DFT results

According to r2SCAN+rVV10, RbAgF5 in P2_1 has a density of 4.43 g/cm³, an energy above competing phases of 16 meV/atom and a cohesive energy of 2.90 eV/atom.
According to hybrid DFT (HSE06), Cs2CuO2 in I4/mmm has a theoretical band gap of 2.10 eV.
At the DFT (r2SCAN) level, Ni5ZnAl2 in Pmm2 shows a density of 7.57 g/cm³, an energy above competing phases of 41 meV/atom, a cohesive energy of 4.40 eV/atom and a states at Fermi level of 0.53 per eV per atom.
According to DFT (r2SCAN), ThHfN2 in Pnma has a density of 12.52 g/cm³, a cohesive energy of 7.27 eV/atom and a states at Fermi level of 0.33 per eV per atom.
According to DFT (PBEsol), AlB2-type TiB2 in P6/mmm has a density of states within about 0.4 eV of the Fermi level of 0.131 states/eV per atom, a shear modulus (Hill average) of 271.4 GPa, a Young's modulus (Hill average) of 607.2 GPa, an elastic constant C11 of 679.0 GPa, an elastic constant C12 of 71.09 GPa and an elastic constant C13 of 108.1 GPa. As measured, TiB2 (P6/mmm) has a shear modulus of 230 GPa (300 K), a Young's modulus of 510 GPa (fiber), a C11 of 690 GPa (hexagonal, single crystal, 298 K), a C12 of 48 GPa (single crystal, dynamic resonance) and a C13 of 93 GPa (single crystal, dynamic resonance).
According to PET-MAD, harmonic (on a structure that the potential relaxed and DFT didn't), Ca2GaSeBr5 in P3m1 has a lowest optical phonon at Γ (negative if imaginary) by a learned potential of 11 cm⁻¹, a highest phonon at Γ without the LO shift by a learned potential of 332 cm⁻¹, a lowest phonon among the waves that double the cell (negative if imaginary) by a learned potential of 6 cm⁻¹, a most imaginary phonon (negative, or 0 if there is none) by a learned potential of 0 cm⁻¹, a top of the phonon spectrum by a learned potential of 332 cm⁻¹ and a mean phonon frequency by a learned potential of 131 cm⁻¹.
At the PET-OMat-S (machine-learned potential) level, AlZrC2 in R-3m shows a lowest optical phonon at the zone centre (negative if imaginary) of 173.4 cm⁻¹.
At the DD-r2SCANH level, dipotassium dodecahydrododecaborate (K2B12H12) in Fm-3 shows a theoretical band gap of 8.66 eV.
At the DFT (r2SCAN) level, CsK2Cd3P3 in P-62m shows an energy of formation of -0.45 eV/atom.
According to PET-OMat-S (machine-learned potential), NbCo2Ni in P4/mmm has a bulk modulus of 178 GPa.
At the r2SCAN+D4 level, HgI3 in Pmmn shows a least plasma energy over polarisations of 0.01 eV, a plasmonic quality −ε1/ε2 at 633 nm of 0.00, a reflectance at 633 nm of 11 % and a share of sunlight that a flat surface absorbs of 60 %.
At the rVV10 level, a two-dimensional crystal of WSeTe in P6_3mc (2-layer-thick film) shows a cleavage energy of 0.52 J/m2.
According to DFT (r2SCAN), KNa2B3O6 in P-1 (remark: without LO-TO splitting) has a top optical phonon of 1563 cm-1.
According to DFT (PBEsol), Zr2Ru3Sb2 in R3m (temperature: 300) has a share of the heat-carrying phonons' scattering that is by four-phonon collisions at 300 K by the Boltzmann equation in PBEsol of 4 %, a free path beyond which half of the heat is carried at 300 K by the Boltzmann equation in PBEsol of 33.7 nm and a rise in the lattice thermal conductivity in PBEsol at 300 K with one isotope of each element of 7.7 %.
According to DFT (r2SCAN), TiMo in P4/nmm has a density of 7.35 g/cm³, a cohesive energy of 5.23 eV/atom and a states at Fermi level of 0.795 per eV per atom.
At the DFT (PBEsol) level, Al2BAs3 in I-4m2 shows a theoretical band gap of 0.69 eV.